Computed values

According to PET-OMat-S (machine-learned potential), orthorhombic PbZrO3 [Amm2] has a unit cell volume (10 atoms) of 149.9 Å³. At the GFN1-xTB (tight binding) level, orthorhombic SiGe [Pmma] shows a unit cell volume of 92.40 Å³ and a number of atoms in the cell of 4. At the r2SCAN level, CoNi3SiGe3 [Pm] shows a unit cell volume (8 atoms) of 102.6 Å³ and a volume per atom of 12.83 Å³. At the r2SCAN level, Sc6GeS5 [C2/m] shows a cell volume of 438.2 Å³ and a number of atoms in the cell of 24. At the r²SCAN+U level, trigonal LaFeTeO6 [P312] shows a unit-cell volume (9 atoms) of 122.6 Å³. According to PBEsol, tetragonal MnPtAs [P42/mmc] has a unit cell volume (6 atoms) of 105.9 Å³ and a volume per atom of 17.66 Å³. At the BEEF-vdW level, monoclinic TiAsS4 [P2/m] shows a unit cell volume (Z = 1) of 132.4 Å³. At the r2SCAN level, cubic Sr3SbBr3 [I4132] shows a unit cell volume (56 atoms) of 2162 Å³ and a volume per atom of 38.61 Å³. At the r2SCAN level, tetragonal CeNiAsO [P4/nmm] shows a conventional cell volume of 130.3 Å³ and a number of atoms in the cell of 8. According to r2SCAN, monoclinic SrO2 [C2/c] has a volume of the unit cell (12 atoms) of 175.7 Å³ and a volume per atom of 14.64 Å³. According to r²SCAN+rVV10, K8Hg2In5VTe16 [Cmm2] has a unit cell volume of 2138 Å³ and a number of formula units Z of 2. At the PBE level, rhombohedral Ga2TeS [R-3m] shows a conventional cell volume (hexagonal axes) of 263.8 Å³ and a number of formula units Z of 3. According to PET-OMat-S (machine-learned potential), orthorhombic SiO2 [Pna21] has a unit cell volume (Z = 4) of 186.3 Å³. At the PBE0 level, tetragonal Hf2Au [I4/mmm] shows a unit cell volume (6 atoms) of 123.1 Å³. According to r²SCAN+rVV10, CsHg2 [Imma] has a cell volume of 431.0 Å³, a number of atoms in the cell of 12 and a volume per atom of 35.92 Å³. According to r2SCAN, cryolite-type Na3GaF6 has a unit cell volume of 240.8 Å³, a number of atoms in the cell of 20 and a volume per atom of 12.04 Å³. At the r2SCAN level, HfZr2Ni3PdAs4 [Pm] shows a unit cell volume of 181.5 Å³ and a number of atoms in the cell of 11. At the r2SCAN level, LiCaGa4 [P-6m2] shows a cell volume V of 114.1 Å³ and a number of atoms in the cell of 6. At the r2SCAN level, cubic PbSe2 [Pa-3] shows a conventional cell volume (Z = 4) of 377.6 Å³. According to r²SCAN+rVV10, cubic Li2AuGa [F-43m] has a volume of the conventional unit cell (16 atoms) of 232.0 Å³. At the r2SCAN level, cubic ZrNiCuAl [F-43m] shows a cell volume V of 231.4 Å³ and a number of atoms in the cell of 16. According to r2SCAN, monoclinic IrSn2Ge [P21/c] has a unit cell volume (Z = 4) of 336.3 Å³. According to MACE-MPA-0+D3(BJ) (machine-learned potential), Ba2BiSb3O8 [Cm] has a unit-cell volume (28 atoms) of 584.7 Å³ and a volume per atom of 20.88 Å³. According to PET-OMAD-S (machine-learned potential), monoclinic NbMo3As6 [Cm] has a cell volume V (20 atoms) of 345.4 Å³ and a volume per atom of 17.27 Å³.